Calculations on CsYGeI6 (space group P312) with r²SCAN+rVV10 shifted to the HSE06 gap yield a threshold energy for direct absorption of 1 per micrometer of 3.79 eV, a calculated energy difference ΔE (absorption onset minus band gap) of 0.01 eV, a threshold energy for direct absorption of 10 per micrometer of 3.80 eV, a 589 nm absorption coefficient due to k-conserving transitions of 0.00 per μm and a photovoltaic efficiency limit of a 0.5 μm film from direct optical transitions of 0.3 %.
Calculations on AuGeTe (space group P-3m1) with r²SCAN+rVV10 yield an E_exfol of 44.4 meV Å⁻² and an exfoliation energy without dispersion correction of 15.47 meV Å⁻².
With DFT-r2SCAN, we obtain for Zr3Ni4Si4 (space group Immm) a mass per unit volume of 6.62 g/cc, a formation energy ΔEcp relative to the most competing phases of -19 meV/atom, an atomization energy per atom of 5.85 eV atom⁻¹ and an electronic DOS g(EF) of 0.20 per eV per atom.
Calculations on Rh2Sn3Pb (space group Fmm2) with DFT-PBEsol yield a V/N of 20 Å³ per atom.
Calculations on tetragonal hafnium(IV) oxide with DFT-r2SCAN yield an optical permittivity ε_opt of 4.73, a lowest Γ-point optical vibrational wavenumber of 60 cm^-1, a maximum phonon frequency ω_max at Γ (with NAC) of 724 cm^-1 and an average frequency ω_avg of the polar lattice vibrations of 62 cm^-1. Experiment gives HfO2 (phase not stated) an electronic permittivity of 4 (from refractive index squared).
Calculations on amorphous Zr64Si36 oxide with DFT-r2SCAN (remark: a learned potential made the glass) yield a static dielectric constant of 14.267.
With r²SCAN + SOC, we obtain for n-type conduction in lanthanum orthotellurate (space group P212121) a Seebeck coefficient α for a doping density of 1e+18/cm³ at room temperature of -447 uV/K, a Seebeck coefficient α for a doping density of 1e+19/cm³ at room temperature of -254 uV/K, a Seebeck coefficient α for a doping density of 1e+20/cm³ at room temperature of -94 uV/K and a Seebeck coefficient α for a doping density of 1e+21/cm³ at room temperature of -13 uV/K.
With r²SCAN+rVV10, we obtain for CuInGeSe4 (space group I-4) a ΔE(VB1–VB2) of 0.00 eV.
With r²SCAN+rVV10 shifted to the HSE06 gap, we obtain for K2YbCdAs2 (space group P-4m2) an ordinary-ray index of refraction at a wavelength of 589 nm of 2.59 and a refractive index for 589 nm light polarised parallel to the c-axis of 2.52.
With r²SCAN shifted to the HSE06 gap, we obtain for Cs2Co3S4 (space group Ibam) a threshold energy for direct absorption of 1 per micrometer of 2.96 eV, a calculated energy difference ΔE (absorption onset minus band gap) of 0.36 eV, a threshold energy for direct absorption of 10 per micrometer of 3.10 eV, a 589 nm absorption coefficient due to k-conserving transitions of 0.00 per μm and a photovoltaic efficiency limit of a 0.5 μm film from direct optical transitions of 4.3 %.
With HSE06 + SOC, we obtain for free holes in ZrGe2O6 (space group C2/c) a max. power factor/τ (T = 300 K) of 11 ×10¹⁰ W/(m K² s), a max. power factor/τ (T = 600 K) of 16 ×10¹⁰ W/(m K² s) and a max. power factor/τ (T = 900 K) of 18 ×10¹⁰ W/(m K² s).
Calculations on LiTaOsGe (space group F-43m) with DFT-r2SCAN yield a harmonic mean of the directional hole effective masses of 0.473 m₀.
With r²SCAN shifted to the HSE06 gap, we obtain for LiYAsH (space group P4/nmm) a calculated energy difference ΔE (absorption onset minus band gap) of 0.10 eV, a threshold energy for direct absorption of 10 per micrometer of 2.05 eV, a 589 nm absorption coefficient due to k-conserving transitions of 23 per μm and a photovoltaic efficiency limit of a 0.5 μm film from direct optical transitions of 28.9 %.
With r²SCAN+rVV10 with HSE06 band edges, we obtain for single-layer ZrSe3 on a ZrN(100) electrode (remark: the sheet didn't stay whole; this method failed a lab check: a barrier's change between two contacts, against spectra) a φBn of 0.211 eV and a φBp of 1.013 eV.
With DFT-r2SCAN, we obtain for Ta6S (space group P-1) a Re(ε) at 633 nm of 4.9 and an ε″(633 nm) of 29.
With DFT-r2SCAN, we obtain for the (110) surface plane of TaCu2Al (space group P4/mmm) (6.1 Å film) an average nearest-neighbor distance of 2.536 angstrom, a vertical distance between the film's topmost and bottommost nuclei of 4.388 angstrom and a minimum interatomic distance of 2.476 angstrom.
With DFT-r2SCAN, we obtain for ordered Hf0.75Zr0.25O2 (space group Amm2) (+3% biaxial strain in the (001) plane, other dimensions held) an average nearest-neighbor distance of 2.089 angstrom, a min. Zr–1NN distance of 2.096 angstrom and a longest Zr–neighbour distance in the first coordination sphere of 2.098 angstrom.
Calculations on VRuPd2 (space group P4/mmm) with AM05 yield an E_f of -0.1 eV atom⁻¹.
Calculations on MgAu2Al (space group P63/mmc) with DFT-HSE06 yield a compression modulus of 107 GPa.
With r²SCAN+rVV10, we obtain for Ba2AgAs (space group Fm-3m) a vibrational Helmholtz free energy at 50 K of 12 meV/atom, a vibrational Helmholtz free energy at 100 K of 2 meV/atom, a vibrational Helmholtz free energy at 200 K of -33 meV/atom, a vibrational Helmholtz free energy at 298 K of -81 meV/atom, a vibrational Helmholtz free energy at 600 K of -272 meV/atom and a vibrational Helmholtz free energy at 1000 K of -586 meV/atom.
With r²SCAN+rVV10, we obtain for MgCdSe2 (space group Pc) (at 300 K) a median mean free path of heat-carrying phonons of 41 nm, a median group velocity vg of the heat carriers of 1.7 km/s and a median τph (heat carriers) of 25 ps.
Calculations on the (310) surface plane of V7W2Mo2 (space group C2/m) with DFT-r2SCAN yield a surface energy of 3.1 J m-2.
Calculations on amorphous Si55La30Ti10B5 oxide with DFT-r2SCAN (remark: a learned potential made the glass) yield a static dielectric constant of 10.5.
Calculations on C11H14N2O4 (space group P21) with r²SCAN+rVV10 yield a shear modulus of 6.4 GPa, a modulus of elasticity in tension of 16.6 GPa, a Poisson ratio (ν) of 0.31, a mass per unit volume of 1.49 g/cc, an incompressibility K of 13.8 GPa and an elastic anisotropy (universal index) of 2.4.
With DFT-r2SCAN, we obtain for Hf2Pd5Pt (space group Pbam) a Hf 5d orbital occupancy per atom of 2.7, an occupied Hf 5d band center relative to the Fermi level of -4.40 eV, a Pd 4d orbital occupancy per atom of 9.2, an occupied Pd 4d band center relative to the Fermi level of -4.29 eV, a Pt 5d orbital occupancy per atom of 9.0 and an occupied Pt 5d band center relative to the Fermi level of -4.56 eV.
Calculations on Rb2Y2PtO6 (space group C2/m) with DFT-HSE06 yield a calculated lowest direct bandgap of 4.08 eV, a calculated Eg (with SOC) of 3.92 eV and a calculated Eg^dir (with SOC) of 3.92 eV.
With r²SCAN+rVV10, we obtain for (Cl3)(AsF6) (space group P21/c) a hole effective mass along a direction 24° from [101] of 8.8 m₀.
With DFT (LDA), we obtain for Fe3Ni2 (space group P-3m1) (remark: doubtful: it includes the strain energy of another functional's geometry) an E_f of 0.6 eV atom⁻¹.
With DD-RSH-CAM with spin-orbit coupling, we obtain for Mg2CdS3 (space group Fdd2) a calculated bandgap energy of 4.4 eV.
Calculations on lithium replacing magnesium (Li_Mg) in MgInAlTe4 (space group I-4) with r²SCAN+rVV10 with HSE06 band edges (remark: further charges may be stable) yield a zero-phonon transition energy for electron capture by the q = 0 defect of 1.83 eV.
With PET-OMat-S (machine-learned potential), we obtain for Lu4FeZn3 (space group P4/mmm) (remark: without LO-TO splitting) a top zone-centre optical mode of 166 cm^-1.
With DFT-r2SCAN, we obtain for Sm3Ga (space group Pm-3m) an unscreened plasma frequency of 4.0 eV, a root-mean-square Fermi velocity of 0.38 ×10⁶ m/s, an electronic density of states N(EF) for both spin directions of 1.16 per eV per atom, an electron–phonon mass-enhancement parameter λ of 1.53, an electron-phonon coupling parameter for transport of 1.49 and a phonon energy at 50% of the integrated transport EPC strength λtr of 7.0 meV.